DFT results

compound; symmetry; functional; remark; result
WMoS2Se2; P-3m1; PET-MAD-S 1.6+D3(BJ) (machine-learned potential); -; "conventional cell volume 230.8 Å³; number of formula units Z 2"
WRu2VC4; Pmm2; DFT-PBEsol; -; "conventional cell volume 76.21 Å³; number of formula units Z 1; volume per atom 9.526 Å³"
Ga7Rh8TiF48; R-3; r²SCAN0; -; conventional cell volume (hexagonal axes, Z = 3) 2235 Å³
MgZnTe2O8; P2; DFT-PBEsol; -; "conventional cell volume (12 atoms) 133.8 Å³; volume per atom 11.15 Å³"
AgCu3Al2; Cmmm; r²SCAN+rVV10; -; "conventional cell volume (Z = 2) 159.3 Å³; volume per atom 13.28 Å³"
Zr2TiAu; P4/mmm; DFT (r2SCAN); -; conventional cell volume (4 atoms) 80.14 Å³
α-quartz SiO2; P3121; non-SCC DFTB (tight binding); -; "conventional cell volume 110.7 Å³; number of atoms in the cell 9; volume per atom 12.30 Å³"
Ti5Si; R32; hybrid DFT (HSE06); -; "conventional cell volume (hexagonal axes) 289.5 Å³; number of formula units Z 3"
rocksalt scandium phosphide; -; DFT (r2SCAN); -; conventional cell volume (Z = 4) 151.0 Å³
antimony telluroiodide; C2/m; r²SCAN-L; -; "conventional cell volume 466.2 Å³; number of formula units Z 4; volume per atom 38.85 Å³"
BaPt5In2; Pnma; DFT (r2SCAN); -; conventional cell volume (Z = 4) 659.2 Å³
Pt16ZrBi; C2/m; PET-OMat-S (machine-learned potential); -; "conventional cell volume 587.2 Å³; number of formula units Z 2; volume per atom 16.31 Å³"
In3Sn; I4/mmm; PBE+D3(BJ); -; "conventional cell volume 213.7 Å³; number of formula units Z 2"
C5H9NO3S; P1; MACE-MPA-0+D3(BJ) (machine-learned potential); -; "conventional cell volume 193.1 Å³; number of atoms in the cell 19"
CoRh7; Fm-3m; hybrid DFT (HSE06); not the ground state; conventional cell volume (Z = 4) 430.6 Å³
BaI2·2H2O; C2/c; hybrid DFT (HSE06); -; conventional cell volume (Z = 4) 686.5 Å³
RuCuAl2; P4mm; MACE-MPA-0 (machine-learned potential); -; conventional cell volume (Z = 3) 161.0 Å³
Ba24PaZr2TcO32; P4/mmm; DFT (r2SCAN); -; "conventional cell volume 1267 Å³; number of atoms in the cell 60; volume per atom 21.12 Å³"
MgTa2H4; C2/m; DFT (r2SCAN); -; "conventional cell volume 129.9 Å³; number of formula units Z 2"
Hf2RuZn; Fm-3m; DFT (r2SCAN); -; "conventional cell volume (Z = 4) 278.9 Å³; volume per atom 17.43 Å³"
Na8Ta9N18; P-31m; DFT (r2SCAN); -; conventional cell volume (Z = 1) 429.8 Å³
KBaBiTeO6; R3; DFT (r2SCAN); -; "conventional cell volume (hexagonal axes, 30 atoms) 455.7 Å³; volume per atom 15.19 Å³"
Cd2Bi; P6_3/mmc; SevenNet-0 (machine-learned potential); -; "conventional cell volume (6 atoms) 163.1 Å³; volume per atom 27.19 Å³"
GaAl3O6; Pc; DFT-PBE; -; conventional cell volume (20 atoms) 181.6 Å³